Computed values

## a-Se₄₆Sb₃₄As₂₀
r²SCAN with HSE06's shift results
remark: a learned potential made the glass; this method failed a lab check: Tauc gap, between like materials
calculated optical band gap (Tauc): 1.103 eV

## MgHgS2 [Pna21], at 300 K
r2SCAN results
ω at 50% κ_ph accumulation: 25 cm-1
ω at 90% κ_ph accumulation: 166 cm-1

## cubic metallic silver [Fm-3m]
r2SCAN results
bulk modulus B: 103 GPa
experimental value: bulk modulus = 100 GPa (fcc, commercial purity)

## Ga₁.₂₅Al₀.₇₅O₃ [R-3c], random substitutional alloy
HSE06 results
calculated band-gap energy (incl. SOC): 5.58 eV
calculated E_g (direct): 5.79 eV
calculated bandgap bowing coefficient b: 1.65 eV